Calculated properties

[r2SCAN] hexagonal pentatitanium trisilicide: unit cell volume (Z = 2) = 245.3 Å³
[optB88-vdW] intermetallic Zr4PdNi (I422): cell volume V (Z = 2) = 230.9 Å³
[PBEsol] copper aluminum tin selenide CuAlSnSe4 (Imma): volume of the unit cell (28 atoms) = 615.1 Å³
[r2SCAN+U] AsKO5V (Pna2_1): conventional cell volume = 913.3 Å³, number of formula units Z = 8, volume per atom = 14.27 Å³
[SevenNet-0 (machine-learned potential)] barium ruthenium oxide Ba2Ru3O10 (C2/m): cell volume V = 448.9 Å³, number of formula units Z = 2
[r2SCAN+rVV10] AgFPbSe (Cmme): unit cell volume (Z = 4) = 331.5 Å³
[r2SCAN] Ca5Ge2As6 (Pbam): unit cell volume (Z = 2) = 631.8 Å³
[PBEsol] intermetallic WAl3 (Pm-3m): cell volume = 59.85 Å³, number of formula units Z = 1, volume per atom = 14.96 Å³
[PBEsol] indium aluminum antimonide In3AlSb4 (P-4m2): unit-cell volume = 265.6 Å³, number of formula units Z = 1
[r2SCAN+rVV10] aluminum chloride (R-3): unit cell volume (hexagonal axes, Z = 6) = 523.0 Å³
[r2SCAN] intermetallic Hf2MnAl (P4/mmm): volume of the unit cell = 68.16 Å³, number of formula units Z = 1
[r2SCAN] intermetallic KCuAu3Zn (P-6m2): volume of the conventional unit cell (Z = 1) = 118.7 Å³
[HSEsol] indium aluminum antimonide InAl2Sb3 (Cc): volume of the unit cell = 727.2 Å³, number of formula units Z = 4
[PET-MAD-S 1.6 (machine-learned potential)] B3N2P (I-4m2): unit-cell volume = 91.03 Å³, number of formula units Z = 2
[r2SCAN] CoAgNi4Ga2 (I4/mmm): unit-cell volume (16 atoms) = 194.0 Å³
[MACE-MPA-0 (machine-learned potential)] intermetallic CoNi3Ag4 (R3m): unit cell volume (hexagonal axes, 24 atoms) = 349.6 Å³, volume per atom = 14.57 Å³